Calculated properties

With MACE-MPA-0 (machine-learned potential), we obtain for K<sub>3</sub>AuBr<sub>2</sub> (space group Immm, #71) a unit cell volume of 453.4 Å³, a number of formula units Z of 2 and a volume per atom of 37.78 Å³.
With HSE06+D3, we obtain for dimercury diiodide (space group P6<sub>3</sub>/mmc, #194) a unit cell volume (8 atoms) of 286.0 Å³ and a volume per atom of 35.75 Å³.
With r2SCAN, we obtain for ordered InAs<sub>0.25</sub>Sb<sub>0.75</sub> (space group Amm2, #38) a unit-cell volume (16 atoms) of 536.2 Å³.
With r²SCAN+U, we obtain for KSrLaTi<sub>2</sub>ReO<sub>9</sub> (space group P3c1, #158) a volume of the unit cell of 364.2 Å³ and a number of atoms in the cell of 30.
Calculations on HgCd<sub>2</sub>Te<sub>2</sub>Se (space group Cmc2<sub>1</sub>, #36) with r²SCAN+rVV10 yield a cell volume V of 781.9 Å³ and a number of atoms in the cell of 24.
Calculations on LaYOs<sub>2</sub>Ge<sub>2</sub>Si<sub>4</sub> (space group Amm2, #38) with r2SCAN yield a unit-cell volume (Z = 2) of 367.5 Å³ and a volume per atom of 18.38 Å³.
Calculations on DySBr (space group Pmmn, #59) with r²SCAN+D3(BJ) yield a unit cell volume (6 atoms) of 173.7 Å³.
Calculations on dilanthanum triselenide (space group Pnma, #62) with r2SCAN yield a cell volume V of 568.4 Å³ and a number of atoms in the cell of 20.
With rVV10, we obtain for elemental bromine (space group C2/m, #12) a volume of the conventional unit cell (4 atoms) of 128.7 Å³ and a volume per atom of 32.17 Å³.
Calculations on MgCuZn (space group I4mm, #107) with LDA yield a unit-cell volume (Z = 2) of 84.82 Å³.
With r2SCAN, we obtain for Hg<sub>2</sub>SeTe (space group R3m, #160) a conventional cell volume (hexagonal axes) of 391.4 Å³ and a number of formula units Z of 3.
Calculations on Cu2In2SiS6 (space group Cc) with HSE06 yield a cell volume V of 931.5 Å³ and a number of formula units Z of 4.
Calculations on VMnZn<sub>6</sub> (space group P4/mmm, #123) with LDA yield a cell volume V of 100.2 Å³, a number of atoms in the cell of 8 and a volume per atom of 12.52 Å³.
Calculations on IrNO<sub>2</sub>F<sub>6</sub> (space group Cmmm, #65) with HSE06+D3 yield a unit cell volume (Z = 2) of 272.4 Å³ and a volume per atom of 13.62 Å³.
With r²SCAN+D3(BJ)-ATM, we obtain for Mg7ZnSeTe7 (space group Pmm2) a unit cell volume of 506.5 Å³ and a number of formula units Z of 1.
Calculations on HfTa2 (space group P6/mmm) with vdW-DF3-opt2 yield a cell volume (Z = 1) of 57.94 Å³.